Calculated properties

[r²SCAN with HSE06's shift] amorphous Si36N23H21C20 at 2.176 g/cm³ (remark: a learned potential made the glass; this method failed a lab check: refractive index): refractive index at 633 nm = 2.104
[r²SCAN with HSE06's shift] amorphous tin zinc gallium indium oxide (Sn0.32Zn0.29Ga0.25In0.14O1.515) (remark: a learned potential made the glass): refractive index at 633 nm = 2.037
[r²SCAN with HSE06's shift] amorphous tin indium gallium zinc oxide (Sn0.65In0.21Ga0.09Zn0.05O1.8) (remark: a learned potential made the glass): refractive index at 633 nm = 2.070
[r²SCAN with HSE06's shift] amorphous zinc gallium hafnium oxide (Zn0.53Ga0.35Hf0.12O1.295) (remark: a learned potential made the glass): refractive index at 633 nm = 1.959